Calculated properties

DFT-r2SCAN predicts that tetragonal Fe<sub>5</sub>ZnAl<sub>2</sub> [I4/mmm, No. 139] has a magnetic moment of 12.15 μB per formula unit. DFT-r2SCAN predicts that monoclinic Na<sub>3</sub>Mg<sub>2</sub>RhO<sub>6</sub> [C2/m, No. 12] has a magnetic moment of 0.00 μB per formula unit. r2SCAN+U predicts that gillespite-type SrCrSi<sub>4</sub>O<sub>10</sub> has a magnetic moment of 0.00 μB per formula unit. DFT-r2SCAN predicts that rhombohedral Ba<sub>2</sub>RuO<sub>3</sub>(BO<sub>3</sub>) [R-3m, No. 166] (remark: the magnetic order is undecided) has a magnetic moment of 0.00 μB per formula unit. r2SCAN+U+rVV10 gives monoclinic Cu<sub>2</sub>Ti<sub>5</sub>O<sub>12</sub> [P2/c, No. 13] a magnetic moment of 0.00 μB per formula unit. DFT-r2SCAN gives tetragonal AcCuSn [I4<sub>1</sub>md, No. 109] a magnetic moment of 0.00 μB per formula unit. r2SCAN+rVV10 gives rhombohedral PtSnS [R3, No. 146] a magnetic moment of 0.00 μB per formula unit. DFT-r2SCAN predicts that K2CoMnO4 [P4mm] has a magnetic moment of 3.98 μB per formula unit.